AlGeSe (R-3m) by vdW-DF-cx => E_f -0.48 eV atom⁻¹
400 nm layer of Ga18In18N36 (doping concentration 1E18/cm³) with mercury impurities by VASP (PBE+U) => energy of the defect level above the VB edge 0.7218 eV, log10 of the SRH recombination lifetime -8.39 s, open-circuit voltage 1.24 V